Simulation summary

r2SCAN meta-GGA predicts that the Ca-Y-Ni-Ga compound Ca<sub>2</sub>YNi<sub>4</sub>Ga<sub>2</sub> in C2/m has a volume-normalised absorption cross-section of a small spherical particle in water over 400–700 nm of 23 μm²/μm³ and a volume-normalised absorption cross-section of a small spherical particle in water over 700–1350 nm of 6.4 μm²/μm³.
PET-OMat-S+D3(BJ) (machine-learned potential) gives the manganese zinc telluride MnZn<sub>3</sub>Te<sub>4</sub> in P-42m a formation energy from the elements of -0.3 eV/atom.
r2SCAN meta-GGA gives amorphous Co74P18Zr8 (remark: a learned potential made the glass; this method failed its lab check) a κ<sub>lat</sub> at T = 300 K of 0.77 W/m·K.
r2SCAN meta-GGA predicts that CaAl<sub>2</sub>Sb<sub>2</sub>O<sub>7</sub> in R32 has a static ε<sub>r</sub> of 8.
PET-OMAD-S (machine-learned potential) gives the tin mercury zinc sulfide SnHg<sub>2</sub>ZnS<sub>4</sub> in I-42m a lowest optical phonon frequency at Γ (imaginary shown as negative) of 17.43 1/cm.
r2SCAN meta-GGA predicts that the Cu-Au-Ga compound Cu<sub>8</sub>Au<sub>2</sub>Ga in P-1 has a number of electrons in occupied 3d states per Cu atom of 9.8, an occupied Cu 3d band centre relative to E<sub>F</sub> of -2.93 eV, a number of electrons in occupied 5d states per Au atom of 9.7, an occupied Au 5d band centre relative to E<sub>F</sub> of -5.29 eV, a number of electrons in occupied 4s states per Ga atom of 1.4 and an occupied Ga 4s band centre relative to E<sub>F</sub> of -7.19 eV.
r2SCAN+rVV10 shifted to the HSE06 gap predicts that GeClF<sub>3</sub> in P2<sub>1</sub> has a direct optical absorption onset E<sub>onset</sub> at 1 μm⁻¹ of 6.34 eV, a calculated absorption onset relative to the band gap of 0.05 eV, a direct optical absorption onset E<sub>onset</sub> at 10 μm⁻¹ of 7.65 eV, an absorption coefficient at 589 nm from direct transitions of 0.00 per μm and an ideal PCE at 0.5 μm absorber thickness (direct transitions only) of 0.0 %.
r2SCAN+rVV10 predicts that the copper plutonium bromide Cu<sub>5</sub>PuBr<sub>12</sub> in C2/m has a Fermi-level density of states g(E<sub>F</sub>) in the presence of SOC of 0.52 per eV per atom.
r2SCAN meta-GGA gives the lithium copper iron oxide Li<sub>3</sub>CuFe<sub>2</sub>O<sub>6</sub> in C2/m a maximum local magnetic moment of 3.88 μ_B, a saturation magnetization of 0.00 T and an energy gain of the FM state over the most stable alternative spin configuration of -23 meV per magnetic atom.
r2SCAN meta-GGA predicts that the Y-Ag-Al compound YAgAl in Imm2 has an elastic stiffness constant C<sub>11</sub> of 152 GPa, an elastic stiffness constant C<sub>12</sub> of 45.5 GPa, an elastic stiffness constant C<sub>13</sub> of 56.7 GPa, an elastic stiffness constant C<sub>22</sub> of 129 GPa, an elastic stiffness constant C<sub>23</sub> of 53.7 GPa and an elastic stiffness constant C<sub>33</sub> of 136 GPa.
r2SCAN with spin–orbit coupling predicts that Fe5Co in P-3m1 has a spin-only saturation magnetization μ₀M_s of 2.51 T.
r2SCAN+U predicts that RbK₂VF₅ in Immm, orthorhombic has a magnitude of e²qQ/h at the K site of 3.17 MHz, a highest ν<sub>NQR</sub>(K) of 1.60 MHz, a V<sub>zz</sub>(V) of -0.25 ×10²¹ V/m², an electric field gradient asymmetry η at the vanadium nucleus of 0.12, a magnitude of e²qQ/h at the V site of 0.312 MHz and a highest ν<sub>NQR</sub>(V) of 0.067 MHz.
r2SCAN meta-GGA gives ordered Y<sub>3</sub>Sc<sub>0.5</sub>In<sub>0.5</sub>N<sub>4</sub> in P2/m (+1.6% uniaxial strain parallel to [100]) a mean atomic volume of 14 Å3/atom.
HSE06 hybrid DFT gives the (11-20) surface of wurtzite InSb in P6<sub>3</sub>mc (top layer InSb, then InSb, from the bulk band edges) a surface ionization energy of 4.7 eV. Measurements on InSb (F-43m) find a surface ionisation energy of 4.77 eV.
rev-vdW-DF2 predicts that the cadmium platinum tin oxide CdPtSn<sub>2</sub>O<sub>6</sub> in Cmmm has a mean atomic volume of 13 Å3/atom.
r2SCAN+U predicts that SrNi<sub>2</sub>(PO<sub>4</sub>)<sub>2</sub> in R-3 has a closest P–O contact distance of 1.51 angstrom, a closest Ni–O contact distance of 2.05 angstrom and a closest Sr–O contact distance of 2.79 angstrom.
r2SCAN and HSE06 predicts that Ba2AgWO6 in C2/m has an ω<sub>LO</sub>,max of 726 1/cm.
r2SCAN+rVV10 predicts that BiSbSeBr in R-3m has a formation energy from the elements of -0.5 eV/atom.
r2SCAN meta-GGA gives Ba8Al3 in P-1 a net magnetization of 0.1 μB per atom.
r2SCAN meta-GGA predicts that the Pd<sub>2</sub>Ge/Cd<sub>2</sub>SeTe(001) interface has an energy per unit interface area of 0.789 J/m².
PET-OMAD-S (machine-learned potential) predicts that the calcium gold platinum germanide CaAuPtGe<sub>2</sub> in I-4m2 has a lowest optical phonon frequency at Γ (imaginary shown as negative) of 16.59 1/cm.
r2SCAN meta-GGA gives Sr₂SmCu₂GaO₇ in Ima2 an elastic stiffness constant C<sub>11</sub> of 188 GPa, an elastic stiffness constant C<sub>12</sub> of 79.1 GPa, an elastic stiffness constant C<sub>13</sub> of 73.1 GPa, an elastic stiffness constant C<sub>22</sub> of 231 GPa, an elastic stiffness constant C<sub>23</sub> of 86.3 GPa and an elastic stiffness constant C<sub>33</sub> of 255 GPa.
PBEsol+SOC gives the Nb-Co compound NbCo<sub>5</sub> in F-43m (6 GPa) a net magnetization of 0.9 μB per atom.
r2SCAN meta-GGA predicts that the potassium selenide K<sub>2</sub>Se<sub>2</sub> in P-62m (remark: signs depend on the cell's orientation) has a nonlinear optical coefficient d<sub>11</sub> of -0.09 pm/V.
HSE06 with spin–orbit coupling gives hole carriers in B1 CaPo a largest ratio of power factor to scattering time at 300 K of 3.9 ×10¹⁰ W/(m K² s), a largest ratio of power factor to scattering time at 600 K of 11 ×10¹⁰ W/(m K² s) and a largest ratio of power factor to scattering time at 900 K of 19 ×10¹⁰ W/(m K² s).
r2SCAN meta-GGA gives the (1 0 0) surface of strontium osmium rhodium boride SrOs<sub>3</sub>RhB<sub>4</sub> in P-1 an electron work function of 4.9 eV.
r2SCAN meta-GGA predicts that crystalline MoZrC2 on amorphous Al2O3 with 7 O/nm² between them (remark: a learned potential made the glass; this method failed its lab check) has an eWF of 4.659 eV.
r2SCAN+rVV10 predicts that the calcium bismuth sulfide Ca<sub>2</sub>BiS in R-3m has an ε<sub>2</sub> at 0.5 eV excluding the intraband (Drude) term of 0.06, an ε<sub>2</sub> at 0.75 eV excluding the intraband (Drude) term of 0.91, an ε<sub>2</sub> at 1 eV excluding the intraband (Drude) term of 5.8, an ε<sub>2</sub> at 1.25 eV excluding the intraband (Drude) term of 6.7, an ε<sub>2</sub> at 1.5 eV excluding the intraband (Drude) term of 7.0 and an ε<sub>2</sub> at 2 eV excluding the intraband (Drude) term of 2.3.
HSE06 hybrid DFT predicts that the cesium rubidium iron fluoride CsRbFeF<sub>6</sub> in I-4m2 has a size of the largest magnetic moment inside any iron atomic sphere of 3.26 μ_B.
r2SCAN+rVV10 predicts that Sr<sub>3</sub>GeSe<sub>4</sub> in Pmn2<sub>1</sub> has a band gap pressure coefficient of -57.3 meV/GPa, a calculated slope of E<sub>g</sub> versus the natural logarithm of volume of 2.38 eV, a calculated slope of the minimum direct gap vs. ln(V/V<sub>0</sub>) of 2.31 eV and an inverse volume compressibility of 41.6 GPa.
r2SCAN meta-GGA gives DyTm5N6 in C2/m an electron effective mass m* of 0.20 m0.
r2SCAN meta-GGA predicts that the La-Ag-Sn compound LaAg<sub>2</sub>Sn<sub>2</sub> in P4/nmm has an unscreened intraband plasma energy of 3.97 eV, a minimum Drude plasma frequency over polarization directions of 3.08 eV, a lowest plasmon excitation energy of 12.08 eV, a −ε<sub>1</sub>/ε<sub>2</sub> at 633 nm of 0.04, an α<sub>s</sub> (opaque sample) of 42 % and a VLT (10 nm film) of 25 %.